Calculated properties

TiNb4MoAl2 (P-4m2) | DFT-r2SCAN | volume of the conventional unit cell: 135.0 Å³ | number of formula units Z: 1
rhombohedral lanthanum gallium oxide | r2SCAN+rVV10 | volume of the conventional unit cell (hexagonal axes, Z = 6): 351.9 Å³ | volume per atom: 11.73 Å³
GeSi7 (Cm) | SevenNet-l3i5 (machine-learned potential) | volume of the conventional unit cell: 332.9 Å³ | number of atoms in the cell: 16
RhSn2 (Fm-3m) | DFT-r2SCAN | volume of the conventional unit cell (Z = 4): 255.9 Å³
Sc3SiTeSe (Imm2) | mBEEF | volume of the conventional unit cell: 268.3 Å³ | number of formula units Z: 2
BaInVF6 (P312) | SevenNet-l3i5 (machine-learned potential) | volume of the conventional unit cell (9 atoms): 194.3 Å³
NaPdH4 (Cmmm) | r2SCAN+rVV10 | volume of the conventional unit cell (Z = 4): 238.3 Å³
CaInBi4 (Cmcm) | r2SCAN+rVV10 | volume of the conventional unit cell (24 atoms): 753.1 Å³ | volume per atom: 31.38 Å³
BiPdTe (Pmn21) | r2SCAN+rVV10 | volume of the conventional unit cell: 155.5 Å³ | number of atoms in the cell: 6
In4AlGaAs4Sb2 (P1) | DFT-PBEsol | volume of the conventional unit cell (Z = 1): 338.5 Å³
spinel cadmium thioindate | DFT (LDA) | volume of the conventional unit cell: 1257 Å³ | number of formula units Z: 8
MgWMo2Se6 (P-1) | r2SCAN+rVV10 | volume of the conventional unit cell (20 atoms): 407.0 Å³ | volume per atom: 20.35 Å³
BiCd24Be7Se32 (P-43m) | r2SCAN+rVV10 | volume of the conventional unit cell: 1651 Å³ | number of atoms in the cell: 64
SrMg2Bi2 (P-3m1) | HSE12s | volume of the conventional unit cell: 160.3 Å³ | number of atoms in the cell: 5
LiS (lithium persulfide) (P6_3/mmc) | MACE-MPA-0 (machine-learned potential) | volume of the conventional unit cell (8 atoms): 131.5 Å³
FeMn6Pd (Pmm2) | DFT-PBEsol | volume of the conventional unit cell (Z = 1): 86.65 Å³
Hf2Mo2CN2 (Imm2) | DFT-r2SCAN | volume of the conventional unit cell: 171.5 Å³ | number of atoms in the cell: 14
TiSnO4 (Cmmm) | DFT-PBEsol | volume of the conventional unit cell: 135.5 Å³ | number of atoms in the cell: 12
MgAu2Ga (Fm-3m) | DFT-r2SCAN | volume of the conventional unit cell (Z = 4): 272.1 Å³
CuFeAlO4 (P2_1) | r2SCAN+U | volume of the conventional unit cell: 277.8 Å³ | number of formula units Z: 4
CaNiSi (P4/nmm) | DFT-r2SCAN | volume of the conventional unit cell (6 atoms): 109.9 Å³
Bi2CdS4 (C2/m) | PBE0 | volume of the conventional unit cell: 715.4 Å³ | number of formula units Z: 4 | volume per atom: 25.55 Å³
TaW2 (P-3c1) | DFT-r2SCAN | volume of the conventional unit cell (24 atoms): 403.7 Å³
Mg2FeO4 (Cmmm) | r2SCAN+U | volume of the conventional unit cell: 142.5 Å³ | number of formula units Z: 2
B2 CoFe (Pm-3m) | EAM (force field) | volume of the conventional unit cell: 22.75 Å³ | number of formula units Z: 1
TiP2O7 (titanium(IV) pyrophosphate) (P2_1) | DFT-PBE | volume of the conventional unit cell: 272.5 Å³ | number of atoms in the cell: 20
FeF4 (iron(IV) fluoride) (P2_12_12_1) | r2SCAN+U | volume of the conventional unit cell: 245.8 Å³ | number of atoms in the cell: 20 | volume per atom: 12.29 Å³
W3B (Cmcm) | DFT-r2SCAN | volume of the conventional unit cell (Z = 4): 212.0 Å³
ordered Mg0.5Zn0.5I (P6_3/mmc) | DFT-PBEsol | volume of the conventional unit cell (8 atoms): 320.1 Å³
ordered Sr0.5Ca0.5Se2 (P2/c) | DFT-r2SCAN | volume of the conventional unit cell: 344.6 Å³ | number of atoms in the cell: 12
Ga3AlNAs3 (P3m1) | DFT-r2SCAN | volume of the conventional unit cell (8 atoms): 158.8 Å³
Co7SnAl4 (P-3m1) | HSEsol (remark: doubtful) | volume of the conventional unit cell (12 atoms): 149.9 Å³